DFT results

We ran HSE06 hybrid DFT on the barium bismuth magnesium oxide Ba₂BiMgO₆ [Fm-3m] and found that its calculated gap of one spin is 3.15 eV.
We ran HSE06 hybrid DFT on the lithium rhodium protactinium sulfide Li₃Rh₂PaS₆ [C2/m] and found that its calculated gap of one spin is 2.49 eV.
We ran HSE06 hybrid DFT on Tl3Cu2CrF9 [C2/m] and found that its calculated gap of one spin is 4.09 eV.
We ran HSE06 hybrid DFT on the sodium manganese indium sulfide Na₂MnInS₄ [P2/m] and found that its calculated gap of one spin is 2.44 eV.
When the cobalt manganese nitride CoMnN₂ [I-42d] is calculated with HSE06 hybrid DFT, the calculated gap of one spin is 1.76 eV.
When Ag3Pb4F12 [Im-3] is calculated with HSE06 hybrid DFT, the calculated gap of one spin is 4.35 eV.
When the copper manganese aluminum selenide Cu₂MnAlSe₄ [I-4] is calculated with HSE06 hybrid DFT, the calculated gap of one spin is 3.12 eV.
We ran HSE06 hybrid DFT on the barium lanthanum nickel oxide BaLaNiO₄ [I4mm] and found that its calculated gap of one spin is 3.45 eV.
When the magnesium iron iridium oxide MgFeIrO₆ [P-31c] is calculated with HSE06 hybrid DFT, the calculated gap of one spin is 1.07 eV.
When NaMnTiS4 [P2/m] is calculated with HSE06 hybrid DFT, the calculated gap of one spin is 1.35 eV.
When the strontium chromium plutonium nitride SrCrPu₂N₄ [Cmcm] is calculated with HSE06 hybrid DFT, the calculated gap of one spin is 2.76 eV.
We ran HSE06 hybrid DFT on the cesium thallium plutonium chloride Cs₃TlPu₂Cl₉ [C2/m] and found that its calculated gap of one spin is 5.06 eV.
We ran HSE06 hybrid DFT on Cm2RuH6 [Fm-3m] and found that its calculated gap of one spin is 3.64 eV.
We ran HSE06 hybrid DFT on Am₅CmN₆ [C2/m] and found that its calculated gap of one spin is 1.95 eV.
When Pt3AuO6 [Cmmm] is calculated with HSE06 hybrid DFT, the calculated gap of one spin is 1.24 eV.
When BaB₃F₁₂ [P6₃/m] is calculated with HSE06 hybrid DFT, the calculated gap of one spin is 10.96 eV.